{"formula": "Cs2LaPuSe4", "sg": "P2/m", "xc": "r2SCAN+rVV10", "net magnetization [μB per atom]": 0.62}
{"formula": "MoW2N3", "sg": "R32", "xc": "DFT (PBEsol)", "average volume per atom [Å³ per atom]": 10.0}
{"formula": "trigonal Pb3SeTe2", "sg": "P-3m1", "xc": "DFT (PBEsol)", "average volume per atom [Å³ per atom]": 31.7}
{"formula": "hexagonal TiNb3Te6", "sg": "P6_322", "xc": "r2SCAN+rVV10", "saturation magnetization [T]": 0.050, "P(EF) [%]": 77}
{"formula": "triclinic La2Si2O7 (lanthanum disilicate)", "sg": "P1", "case": "phosphorus at the silicon position (P_Si), Wyckoff site 1a, x = 0.46, y = 0.87, z = 0.05", "xc": "r2SCAN with HSE06 band edges", "(+/-) charge transition level above the VBM [eV]": 4.83, "(+/-) charge transition level below the CBM [eV]": 1.33}
{"formula": "BN", "case": "Cl migration by the interstitial mechanism, zinc-blende, charge +1", "xc": "RPA+ on r2SCAN's orbitals", "remark": "this method missed its lab check", "3D migration barrier [eV]": 2.68}
{"formula": "tetragonal Sc4Mg3Cu", "sg": "P4/mmm", "xc": "r2SCAN meta-GGA", "reflectivity (450 nm) [%]": 51, "reflectivity (550 nm) [%]": 54, "reflectivity (633 nm) [%]": 57, "reflectivity (650 nm) [%]": 58}
{"formula": "orthorhombic La2Rh2Al", "sg": "Immm", "xc": "r2SCAN meta-GGA", "average Bader volume per La atom [Å^3]": 22.4, "average Bader volume per Rh atom [Å^3]": 26.3, "average Bader volume per Al atom [Å^3]": 14.0}
{"formula": "hexagonal Nb4AuZnC2", "sg": "P-6m2", "xc": "r2SCAN meta-GGA", "ρλ figure of merit along the worst transport axis [×10⁻¹⁶ Ω m²]": 19.0}
{"formula": "monoclinic Sb2Te5", "sg": "C2/m", "xc": "vdW-DF3-opt1", "average volume per atom [Å³ per atom]": 34.6}
{"formula": "monoclinic PdRh2Se4", "sg": "C2/m", "xc": "r2SCAN meta-GGA", "electric field gradient (EFG) Vzz at rhodium nuclei [×10²¹ V/m²]": 1.86, "ηQ(Rh)": 0.61}
{"formula": "tetragonal NaPb2LaS4", "sg": "I4/mmm", "xc": "r2SCAN+rVV10", "energy above hull (E_hull) [meV per atom]": 0.0, "crystal binding energy relative to isolated atoms [eV/atom]": 4.39, "ρ_calc [g/cm^3]": 5.73, "formation energy per atom including spin-orbit coupling [eV/atom]": -1.342}
{"formula": "nickel monoaluminide (110)/potassium telluride (110) stack", "xc": "r2SCAN+rVV10", "remark": "this method failed a lab check: work of separation", "work of interfacial separation [J m⁻²]": 0.63}
{"formula": "Ag3NSeO3", "sg": "R3c", "xc": "r2SCAN meta-GGA", "incompressibility [GPa]": 54}
{"formula": "BaTiO3", "sg": "C2/c", "case": "at 300 K", "xc": "r2SCAN meta-GGA", "lattice thermal conductivity [W/(m·K)]": 1.6, "isotopically pure lattice thermal conductivity [W/(m·K)]": 1.6, "phonon thermal conductivity for a grain size of 100 nm [W/(m·K)]": 1.5, "lattice heat diffusivity [mm²/s]": 0.77, "CV [MJ/(m³ K)]": 2.09, "anharmonic linewidth/frequency (heat-capacity-weighted, %)": 4.4, "experimental value": "BaTiO3 (P4mm): thermal conductivity = 6 W/(m K) (300 K)"}
{"formula": "tetragonal Ta2VIr", "sg": "P4_2/mmc", "xc": "r2SCAN meta-GGA", "CIELAB lightness L*": 85, "a*": -2, "CIELAB b*": 1, "C*": 2}